First-principles data

With r²SCAN+rVV10, we obtain for amorphous Hf<sub>0.55</sub>La<sub>0.36</sub>Ta<sub>0.09</sub>O<sub>1.865</sub> (remark: a learned potential made the glass) a minimum thermal conductivity at 300 K (Cahill-Pohl model) of 0.78 W m⁻¹ K⁻¹, a Cahill-Pohl minimum thermal conductivity at high temperature of 0.85 W m⁻¹ K⁻¹, a longitudinal speed of sound of 4.34 km/s and a transverse sound velocity of 2.23 km/s. Calculations on amorphous Hf48Zr31Al21 oxynitride with 7% N with r²SCAN+rVV10 (remark: a learned potential made the glass) yield a minimum thermal conductivity at 300 K (Cahill-Pohl model) of 0.99 W m⁻¹ K⁻¹, a Cahill-Pohl minimum thermal conductivity at high temperature of 1.1 W m⁻¹ K⁻¹, a longitudinal speed of sound of 5.28 km/s and a transverse sound velocity of 2.68 km/s. With r²SCAN+rVV10, we obtain for amorphous Zn–Sn–O (20 at.% Zn, 20 at.% Sn and 60 at.% O) (remark: a learned potential made the glass) a minimum thermal conductivity at 300 K (Cahill-Pohl model) of 0.99 W m⁻¹ K⁻¹, a Cahill-Pohl minimum thermal conductivity at high temperature of 1.1 W m⁻¹ K⁻¹, a longitudinal speed of sound of 5.29 km/s and a transverse sound velocity of 2.70 km/s. With r²SCAN+rVV10, we obtain for amorphous Ge20Te30S25Se25 (remark: a learned potential made the glass; its conductivities tend to be high) a minimum thermal conductivity at 300 K (Cahill-Pohl model) of 0.25 W m⁻¹ K⁻¹, a Cahill-Pohl minimum thermal conductivity at high temperature of 0.26 W m⁻¹ K⁻¹, a longitudinal speed of sound of 2.22 km/s and a transverse sound velocity of 1.20 km/s. Calculations on amorphous In<sub>0.65</sub>Hf<sub>0.24</sub>Zr<sub>0.11</sub>O<sub>1.675</sub> with r²SCAN+rVV10 (remark: a learned potential made the glass) yield a minimum thermal conductivity at 300 K (Cahill-Pohl model) of 0.88 W m⁻¹ K⁻¹, a Cahill-Pohl minimum thermal conductivity at high temperature of 0.97 W m⁻¹ K⁻¹, a longitudinal speed of sound of 4.81 km/s and a transverse sound velocity of 2.43 km/s. With r²SCAN+rVV10, we obtain for amorphous Ge<sub>0.41</sub>As<sub>0.28</sub>Te<sub>0.31</sub> (remark: a learned potential made the glass; its conductivities tend to be high) a minimum thermal conductivity at 300 K (Cahill-Pohl model) of 0.36 W m⁻¹ K⁻¹, a Cahill-Pohl minimum thermal conductivity at high temperature of 0.36 W m⁻¹ K⁻¹, a longitudinal speed of sound of 2.85 km/s and a transverse sound velocity of 1.60 km/s. With r²SCAN+rVV10, we obtain for amorphous Ge50Sb13Si7S30 (remark: a learned potential made the glass; its conductivities tend to be high) a minimum thermal conductivity at 300 K (Cahill-Pohl model) of 0.50 W m⁻¹ K⁻¹, a Cahill-Pohl minimum thermal conductivity at high temperature of 0.53 W m⁻¹ K⁻¹, a longitudinal speed of sound of 3.69 km/s and a transverse sound velocity of 2.16 km/s. Calculations on amorphous Si34Ge33Se33 with r²SCAN+rVV10 (remark: a learned potential made the glass; its conductivities tend to be high) yield a minimum thermal conductivity at 300 K (Cahill-Pohl model) of 0.53 W m⁻¹ K⁻¹, a Cahill-Pohl minimum thermal conductivity at high temperature of 0.56 W m⁻¹ K⁻¹, a longitudinal speed of sound of 3.96 km/s and a transverse sound velocity of 2.28 km/s. With r²SCAN+rVV10, we obtain for amorphous Al<sub>0.57</sub>Ti<sub>0.29</sub>Hf<sub>0.14</sub>O<sub>1.715</sub> (remark: a learned potential made the glass) a minimum thermal conductivity at 300 K (Cahill-Pohl model) of 1.3 W m⁻¹ K⁻¹, a Cahill-Pohl minimum thermal conductivity at high temperature of 1.5 W m⁻¹ K⁻¹, a longitudinal speed of sound of 6.53 km/s and a transverse sound velocity of 3.58 km/s. Calculations on amorphous Nb78Ga15Ti7 oxide with r²SCAN+rVV10 (remark: a learned potential made the glass; the cells have voids) yield a minimum thermal conductivity at 300 K (Cahill-Pohl model) of 0.87 W m⁻¹ K⁻¹, a Cahill-Pohl minimum thermal conductivity at high temperature of 0.96 W m⁻¹ K⁻¹, a longitudinal speed of sound of 4.77 km/s and a transverse sound velocity of 2.65 km/s. Calculations on amorphous Sn<sub>0.15</sub>As<sub>0.22</sub>Sb<sub>0.27</sub>Te<sub>0.36</sub> with r²SCAN+rVV10 (remark: a learned potential made the glass; its conductivities tend to be high) yield a minimum thermal conductivity at 300 K (Cahill-Pohl model) of 0.28 W m⁻¹ K⁻¹, a Cahill-Pohl minimum thermal conductivity at high temperature of 0.29 W m⁻¹ K⁻¹, a longitudinal speed of sound of 2.47 km/s and a transverse sound velocity of 1.35 km/s. Calculations on amorphous Si50Al40Ti10 oxide with r²SCAN+rVV10 (remark: a learned potential made the glass) yield a minimum thermal conductivity at 300 K (Cahill-Pohl model) of 1.2 W m⁻¹ K⁻¹, a Cahill-Pohl minimum thermal conductivity at high temperature of 1.4 W m⁻¹ K⁻¹, a longitudinal speed of sound of 6.51 km/s and a transverse sound velocity of 3.76 km/s. With r²SCAN+rVV10, we obtain for amorphous Si<sub>0.05</sub>P<sub>0.15</sub>Te<sub>0.5</sub>S<sub>0.3</sub> (remark: a learned potential made the glass; the alloy has partly unmixed; its conductivities tend to be high) a minimum thermal conductivity at 300 K (Cahill-Pohl model) of 0.26 W m⁻¹ K⁻¹, a Cahill-Pohl minimum thermal conductivity at high temperature of 0.27 W m⁻¹ K⁻¹, a longitudinal speed of sound of 2.29 km/s and a transverse sound velocity of 1.25 km/s. With r²SCAN+rVV10, we obtain for amorphous In40Zn40Ga10Sn10 oxide (remark: a learned potential made the glass) a minimum thermal conductivity at 300 K (Cahill-Pohl model) of 0.94 W m⁻¹ K⁻¹, a Cahill-Pohl minimum thermal conductivity at high temperature of 1.1 W m⁻¹ K⁻¹, a longitudinal speed of sound of 5.14 km/s and a transverse sound velocity of 2.57 km/s. Calculations on amorphous Si-H-N (40 at.% H and 15 at.% N, balance Si, ρ = 2.065 g/cm³) with r²SCAN+rVV10 (remark: a learned potential made the glass) yield a minimum thermal conductivity at 300 K (Cahill-Pohl model) of 1.2 W m⁻¹ K⁻¹, a Cahill-Pohl minimum thermal conductivity at high temperature of 1.5 W m⁻¹ K⁻¹, a longitudinal speed of sound of 6.76 km/s and a transverse sound velocity of 3.81 km/s. Calculations on amorphous silicon strontium oxynitride (Sr/(Si+Sr) = 0.15, N/(N+O) = 0.52) with r²SCAN+rVV10 (remark: a learned potential made the glass) yield a minimum thermal conductivity at 300 K (Cahill-Pohl model) of 1.2 W m⁻¹ K⁻¹, a Cahill-Pohl minimum thermal conductivity at high temperature of 1.5 W m⁻¹ K⁻¹, a longitudinal speed of sound of 7.05 km/s and a transverse sound velocity of 4.01 km/s.